Simulation summary

Q: What does r2SCAN+DMFT at 600 K with a fixed double counting give for orthorhombic FeNiSi [Pnma, no. 62] (double counting: fixed, bands: r2scan, kelvin: 600)?
A: The proportion of states on the magnetic ions at the poorer edge of the DMFT band gap, defined as 0 if the gap is absent or set by a broad band is 0.00 %.

Q: What does PBEsol+DMFT at 600 K with a fixed double counting give for cubic TiW3N4 [Pm-3m, no. 221]?
A: The proportion of states on the magnetic ions at the poorer edge of the DMFT band gap, defined as 0 if the gap is absent or set by a broad band is 0.00 %.

Task: estimate the r2SCAN+DMFT at 600 K with a fixed double counting result for trigonal Fe7Ni2 [P-3m1, no. 164] (double counting: fixed, kelvin: 600).
Answer: proportion of states on the magnetic ions at the poorer edge of the DMFT band gap, defined as 0 if the gap is absent or set by a broad band 0.00 %

Q: What does r2SCAN+DMFT at 600 K with a fixed double counting give for monoclinic Fe7Ni3 [C2/m, no. 12]?
A: The proportion of states on the magnetic ions at the poorer edge of the DMFT band gap, defined as 0 if the gap is absent or set by a broad band is 0.00 % and the average long-lived magnetic moment of the Fe atoms from DMFT is 1.99 μ_B.